First-principles data

Compound	Space group	System	Theory	Remark	Result
Nb5Pt3	P6_3/mcm, no. 193	point defect V_Nb[0], Nb-rich limit	DFT (r2SCAN)	-	defect formation energy 1.68 eV
TiTcRhSn	F-43m, no. 216	-	DFT (r2SCAN)	-	absorption of a small sphere in water (400 to 700 nm) 6.5 μm²/μm³; absorption of a small sphere in water (700 to 1350 nm) 1.3 μm²/μm³
BaTeP2O8	C2/m, no. 12	-	hybrid DFT (HSE06)	-	lattice constant a 8.397 Å; lattice constant b 5.342 Å; lattice constant c 8.110 Å; density 4.161 g/cm³; mean distance to the nearest neighbour 1.679 Å; β of the conventional cell 93.63 °
Rh2AgB	R-3m, no. 166	-	DFT (r2SCAN)	-	field gradient Vzz (Rh) -0.37 ×10²¹ V/m²; field gradient's asymmetry (Rh) 0.00; field gradient Vzz (Ag) -1.25 ×10²¹ V/m²; field gradient's asymmetry (Ag) 0.00; field gradient Vzz (B) -0.38 ×10²¹ V/m²; field gradient's asymmetry (B) 0.00
CoPd3Ni4	P4/mmm, no. 123	-	PBEsol+DMFT	-	largest lasting moment of a d shell in the paramagnet 1.502 μB; largest instantaneous moment of a d shell 1.858 μB; mass enhancement of the quasiparticles 3.062
CaUZr22O24N16	Pm, no. 6	-	r2SCANh	-	computed band gap 2.64 eV
TbBi2O4Br	P4/mmm, no. 123	point defect V_Br, under the most favorable growth conditions for the defect	r2SCAN with HSE06 band edges	-	formation energy with Fermi level at valence band top (charge +1) -1.68 eV; formation energy with Fermi level at valence band top (charge 0) 0.59 eV
Fr2MnF6	Fm-3m, no. 225	-	r2SCAN+U	-	computed band gap 3.90 eV
Mg2CdS3	Fdd2, no. 43	-	DFT (r2SCAN)	-	electronic permittivity 4.25
AgScHfSe4 (110) surface	P4_122, no. 91	slab: large	the study of adsorption in HSE06 (starting from r2SCAN's structures)	-	adsorption energy of NH3 by HSE06 -1.23 eV
MgZrRhAl	F-43m	-	DFT (r2SCAN)	signs depend on the cell's orientation	electrons' part of the Pockels coefficient (r41) 0.90 pm/V
Bi3O5	P-1	-	r2SCAN + spin-orbit coupling	The undoped crystal's own electrons and holes change the coefficient by 10 μV/K or more up to 10¹⁸ per cm³ at 900 K, and the second set's often at heavier doping and lower temperature too. Those values hang on the gap, and on giving electrons and holes the same relaxation time. r2SCAN usually makes a gap too narrow. HSE06 gives these bands a gap of 2.10 eV	undoped Seebeck coefficient (best conducting, 900 K) -519 μV/K; undoped Seebeck coefficient (second, 900 K) 65 μV/K; undoped Seebeck coefficient (third, 900 K) 71 μV/K
Y2CuO4	Cmce, no. 64	-	DFT (r2SCAN)	-	electrons per atom (filled shells, Y 4d) 1.2; band centre from the valence band top (filled shells, Y 4d) -2.94 eV; electrons per atom (filled shells, Cu 3d) 9.3; band centre from the valence band top (filled shells, Cu 3d) -2.63 eV; electrons per atom (filled shells, O 2p) 5.0; band centre from the valence band top (filled shells, O 2p) -2.50 eV
CoPd	Cmcm, no. 63	-	DFT (r2SCAN)	-	energy of the cheapest swap of two unlike atoms 0.16 eV
SrCF	C2/m, no. 12	point defect V_F	r2SCAN with HSE06 band edges	-	zero phonon line (hole capture at charge 0) 3.92 eV; mean phonon energy (hole capture at charge 0) 29 meV; emission peak if radiative (hole capture at charge 0) 2.76 eV
Ba2Sn3O8	C2/m, no. 12	point defect F_O, 4i, frac. coords. 0.4 0 0.52, growth conditions minimizing the defect's E_form	r2SCAN with HSE06 band edges	-	formation energy with Fermi level at valence band top (charge +1) -2.16 eV; formation energy with Fermi level at valence band top (charge -1) 4.91 eV
Y2FeIrO7	Imma	-	r2SCAN+U	-	states at the Fermi level 0.087 per eV per atom
Cr3Si on a ZnO (10-10) substrate	-	-	r2SCAN with HSE06 band edges	this method failed its lab check	electron barrier -0.03 eV; hole barrier 2.53 eV
NaTl3Np2S6	C2/m, no. 12	neptunium-237 Mössbauer spectra	r2SCAN+rVV10	-	isomer shift against NpAl2 (Np) -3 mm/s
AgBi5S8	F-43m, no. 216	-	hybrid DFT (HSE06)	-	electronic permittivity 8.99; refractive index 3.00; birefringence 0.000; reflectance below the gap 0.250; electronic polarisability 67.0 Å³ per formula unit
Ta7Cr	R-3m, no. 166	point defect B_i[0], 32-atom simulation cell	HISS	-	density of states within about 0.4 eV of the Fermi level 0.836 states/eV per atom
Y3Ni6Ge2	Im-3m, no. 229	-	PBEsol+DMFT at 600 K with a fixed double counting, paramagnetic	-	paramagnet's gap by DMFT 0.0 eV; mass enhancement by DMFT 1.28; electronic heat capacity coefficient γ by DMFT, per formula unit 14.0 mJ/(mol K²); largest instantaneous local moment along one axis by DMFT 1.01 μB; paramagnet's largest lasting local moment along one axis by DMFT 0.08 μB
C14H16Ag2F6N6O8S2	C2/m, no. 12	-	r2SCAN+rVV10	-	mean Bader charge (F) -0.67 e
YMgPd4Ga2	R-3m, no. 166	-	DFT (r2SCAN)	-	states at the Fermi level 0.38 per eV per atom